* chalcopyrite CuInSe2 [I-42d]: DFT-LDA unit-cell volume (16 atoms) 378.2 Å³, volume per atom 23.64 Å³
* orthorhombic Cl5CuSrTl2 [Cmc2_1]: r²SCAN+rVV10 unit-cell volume 980.3 Å³, number of formula units Z 4, volume per atom 27.23 Å³
* Y2MgMnO6 [C2/m]: r²SCAN+U unit-cell volume (20 atoms) 217.8 Å³, volume per atom 10.89 Å³
* orthorhombic Hg2Mg2STe3 [Pmm2]: PBEsol+U unit-cell volume (8 atoms) 249.5 Å³, volume per atom 31.18 Å³
* orthorhombic BaGeZn [Cmcm]: HISS unit-cell volume 332.3 Å³, number of formula units Z 4
* monoclinic Ge5Pb [Cm]: SOGGA unit-cell volume 303.3 Å³, number of formula units Z 2
* trigonal AsGa3N2 [P3m1]: optPBE-vdW unit-cell volume 92.79 Å³, number of formula units Z 1
* orthorhombic GeHf48Mg15N16 [Fmm2]: r2SCAN meta-GGA unit-cell volume 5635 Å³, number of atoms in the cell 320
* tetragonal Ba2O6RuZr [P4/mmm]: DFT (PBEsol) unit-cell volume (10 atoms) 137.2 Å³
* Cu2ZnSiTeSe3 [P1]: r²SCAN+rVV10 unit-cell volume (Z = 1) 177.0 Å³
* hexagonal BaO6Ru2Sr [P6_3/mmc]: r2SCAN meta-GGA unit-cell volume 263.0 Å³, number of atoms in the cell 20
* tetragonal B2O7SiSr2 [P-42_1m]: SevenNet-0 (machine-learned potential) unit-cell volume 275.7 Å³, number of formula units Z 2, volume per atom 11.49 Å³